Calculated properties

r²SCAN, from the Fermi surface gives Bi2Te3-type In2Te3 [R-3m] a mean plasma energy ħω_p from r²SCAN of 2.80 eV.